At the PET-OMAD-S (machine-learned potential) level, AgBC₄P₂N₂ (space group #35) (remark: doubtful: the cell and its end members may not have kept one structure) shows an enthalpy of mixing ΔH_mix from the P4̄3m end members AgBC₄N₄ and AgBC₄P₄ of -29.07 meV atom⁻¹.